Simulation summary

[DFT (r2SCAN)] Sc3ZnIn3 (C2/m): net magnetization = 0.12 μB per atom
[hybrid DFT (HSE06)] ordered Hf0.5Zr0.5O2 (Pc), La incorporated on the Zr sublattice neighboring Mg incorporated on the Hf sublattice, atomically ordered alloy (remark: the host may rearrange around La_Zr–Mg_Hf(+1)): total spin moment for q = +1 = 2 μB
[r²SCAN+rVV10] C16H22N10O10 (P-1): V/N = 8.8 Å³/atom
[r²SCAN + spin-orbit coupling] ordered Ba1.5Sr1.5SbN (P63/mmc), holes (remark: The undoped crystal's own electrons and holes change the coefficient by 10 μV/K or more up to 10¹⁸ per cm³ at 900 K, and the second set's often at heavier doping and lower temperature too. Those values hang on the gap, and on giving electrons and holes the same relaxation time. r2SCAN usually makes a gap too narrow. HSE06 gives these bands a gap of 1.25 eV): maximum power factor divided by relaxation time at 600 K = 12 ×10¹⁰ W/(m K² s), maximum power factor divided by relaxation time at 900 K = 19 ×10¹⁰ W/(m K² s)
[r²SCAN+rVV10] Au(110)/SrP(10-10) (remark: this method failed a lab check: work of separation): work per unit area to separate the interface into two free surfaces = 2.08 J/m²
[DFT (r2SCAN)] CrHf6Ru5 (Immm): heat of formation = -0.68 eV atom⁻¹
[DFT (PBEsol)] CoRuScZr (F-43m), at the lattice parameters of ScZrRuIr: net magnetization = 0.01 μB per atom
[DFT (r2SCAN)] Zr7Co2Pt2 (Imm2): B_0 = 129 GPa
[r²SCAN with HSE06 band edges] scheelite-type YVO4 (I41/a), interstitial V: (+/2+) double donor level above the valence band = 2.68 eV, (+/2+) double donor level below the conduction band = 1.72 eV, (0/+) donor level above the valence band = 3.09 eV, donor ionization energy (0/+) = 1.31 eV, acceptor ionization energy (−/0) = 3.72 eV, (−/0) acceptor level below the conduction band = 0.68 eV
[hybrid DFT (HSE06)] wurtzite ZnO (P63mc), vacancy of Zn next to a vacancy of Zn (remark: the host may rearrange around v_Zn–v_Zn(-1)): (3−/−) transition level above the valence band = 1.65 eV, (3−/−) transition level below the conduction band = 0.88 eV
[r²SCAN with HSE06 band edges] LaSiP3 (P21/c), Se on P's site, site 4e at 0.32 0.71 0.74, in the growth that favours it most (remark: further charges may be stable): E_f(q = +1, E_F = E_VBM) = -0.21 eV, E_f(q = 0, E_F = E_VBM) = 1.04 eV, E_f(q = -1, E_F = E_VBM) = 2.79 eV
[r²SCAN+U] F7KRb2V2 (I4/mmm): electron DOS effective mass = 0.57 m₀, conduction band effective density of states N_c at room temperature = 1.1e+19 cm^-3, energy separation to the next conduction band of the same spin = 1.16 eV, density-of-states mass m_d* for holes = 46 m₀, effective density of states in the valence band at room temperature = 7.9e+21 cm^-3, splitting between the top valence band and the next same-spin band = 0.00 eV